Computed values

MgBeSn2P4 [I-4, no. 82] | MPB, on r2SCAN with the gap of HSE06 | least pitch of two waveguides at 1550 nm 1204 nm
Zn12GaAl3Sb8Te10 [P1], gap: HSE06, wavelength: 1550, height: 310 | MPB, on r2SCAN+rVV10 with the gap of HSE06 | least pitch of two waveguides at 1550 nm 1176 nm